Compound	Symmetry	System	Theory	Remark	Result
CaGaBSnO6	R3	-	LDA	-	calculated band gap 2.85 eV
CaCuAuGe2	I-4m2	-	r2SCAN	-	states at Fermi level with spin-orbit coupling 0.30 per eV per atom
LiRuTeO6	P42nm	-	r2SCAN shifted to the HSE06 gap	-	refractive index at long wavelengths 2.46; electronic permittivity 6.04; refractive index at 589 nm 2.79; birefringence at long wavelengths 0.143; birefringence at 589 nm 0.011; onset of direct absorption at 1 per μm 2.10 eV
TiVIrAl	F-43m	-	r2SCAN	-	energy above hull 0.0 meV/atom; cohesive energy 5.89 eV/atom; density 9.08 g/cm³; formation energy with spin-orbit coupling -0.870 eV/atom
Ag2CdSnSe2S2	Fmm2	Sn-site vacancy (V_Sn)	r2SCAN+rVV10 with HSE06 band edges	-	zero phonon line (electron capture at charge +2) 0.58 eV; relaxation energy (electron capture at charge +2) 0.49 eV; mean phonon energy (electron capture at charge +2) 24 meV; lower bound on the Huang Rhys factor (electron capture at charge +2) 20.7; classical barrier to nonradiative capture (electron capture at charge +2) 0.00 eV
pyrite-type PtP2	-	O replacing P (O_P)	r2SCAN with HSE06 band edges	further charges may be stable	zero phonon line (hole capture at charge 0) 0.86 eV; relaxation energy (hole capture at charge 0) 0.05 eV; emission peak if radiative (hole capture at charge 0) 0.81 eV; emission width at 300 K (hole capture at charge 0) 0.12 eV
C8H12F6N3P	P-1	-	r2SCAN+rVV10	-	energy above hull 169 meV/atom; cohesive energy 4.53 eV/atom; density 1.76 g/cm³
GaV2O4	I41/amd	-	r2SCAN+U	-	spin polarisation of a current along its best direction 85 %; largest altermagnetic splitting 0.88 eV; mean altermagnetic splitting 0.095 eV
Li2MgSi	P-43m	-	r2SCAN+SOC	The undoped crystal's own electrons and holes change the coefficient by 10 μV/K or more up to 10¹⁹ per cm³ at 600 K and up to 10²⁰ at 900 K, and the second set's often at heavier doping and lower temperature too. Those values hang on the gap, and on giving electrons and holes the same relaxation time. r2SCAN usually makes a gap too narrow. HSE06 gives these bands a gap of 0.49 eV	undoped Seebeck coefficient (300 K) 243 μV/K; undoped Seebeck coefficient (600 K) 125 μV/K; undoped Seebeck coefficient (900 K) 87 μV/K
Zn2(SeO3)F2	Pnma	evaluated at temperature T = 300 K	r2SCAN	-	lattice thermal conductivity (a) 2.9 W/(m K); lattice thermal conductivity (b) 4.1 W/(m K); lattice thermal conductivity (c) 2.7 W/(m K)
Ba2Si3O8	P21	-	r2SCAN	-	highest polar longitudinal frequency 1163 cm-1
In2TeSe2	I41md	-	r2SCAN+rVV10	-	mean on site force constant (In) 137 N/m; mean on site force constant (Te) 84 N/m; mean on site force constant (Se) 118 N/m
MgCoCu	Imma	-	r2SCAN	-	density 5.91 g/cm³
Pb4O2SCl2	C2/m	-	r2SCAN+rVV10	-	energy above hull 7 meV/atom; cohesive energy 3.89 eV/atom; density 7.42 g/cm³; formation energy with spin-orbit coupling -1.129 eV/atom
C4H10SeSn	P21/c	-	r2SCAN+rVV10	-	field gradient Vzz (Sn) 6.41 ×10²¹ V/m²; field gradient's asymmetry (Sn) 0.84; field gradient Vzz (Se) -59.1 ×10²¹ V/m²; field gradient's asymmetry (Se) 0.50
BaZrSi2O7	C2	-	r2SCAN	-	electrons per atom (filled shells, Ba 5p) 5.9; band centre from the valence band top (filled shells, Ba 5p) -9.83 eV; electrons per atom (filled shells, Zr 4d) 1.7; band centre from the valence band top (filled shells, Zr 4d) -3.25 eV; electrons per atom (filled shells, Si 3p) 0.9; band centre from the valence band top (filled shells, Si 3p) -4.01 eV
CuInHf2O6	R3	-	evGW0@r2SCAN	-	calculated band gap 2.70 eV
Ba2MnPuSe5	Cmc21	-	r2SCAN+rVV10	-	site moments (Mn) 4.10 μB; site moments (Pu) 4.40 μB
Ba2Ga3Sn	Fmmm	-	r2SCAN	-	plasma frequency 1.56 eV; rms Fermi velocity 3.16 ×10⁵ m/s; resistivity times mean free path 69.2 ×10⁻¹⁶ Ω m²; lowest plasma frequency 1.22 eV; highest plasma frequency 1.74 eV; resistivity times mean free path along best axis 56.8 ×10⁻¹⁶ Ω m²
BaCa2Te3 (10-11)	P-3m1	top layer half a plane of Te, then Ca, Te and Ba, from the bulk band edges	HSE06	-	surface electron affinity 3.00 eV
Tl2SnTe5	I4/mcm	temperature: 300	Boltzmann equation in PET-MAD, on a structure that the potential relaxed and DFT didn't	-	mean width of the phonons, as a share of their frequency, at 300 K by the Boltzmann equation in a learned potential 19.75 %
Ge2Si3	P63/mmc	-	rMS-RPBEl	-	energy of formation 0.40 eV/atom
MgZnS2	P-4m2	-	PBEsol	-	calculated band gap 2.55 eV
Ru2ZnGe	Fm-3m	Ru-99 Moessbauer spectrometry	r2SCAN	-	isomer shift against Ru metal (Ru) -0.61 mm/s; quadrupole coupling (Ru) 0.00 mm/s